Calculated properties

[r2SCANh] A15 Cr3Ga in Pm-3n, cubic: spin moment of chromium = 3.33 Bohr magnetons